Computed values

P-4m2 Ga2AsP(001) [zincblende (100)] on P4/nmm WO3(001) by r2SCAN+rVV10 with HSE06 band edges → band offset VBM(Ga2AsP) − VBM(WO3) 2.10 eV, band offset CBM(Ga2AsP) − CBM(WO3) 2.19 eV
CdZnTe2(100) (P-4m2) [zincblende (110)]/SnTe(110) (Fm-3m) by r2SCAN+rVV10 with HSE06 band edges → band offset VBM(CdZnTe2) − VBM(SnTe) -0.730 eV, band offset CBM(CdZnTe2) − CBM(SnTe) 0.545 eV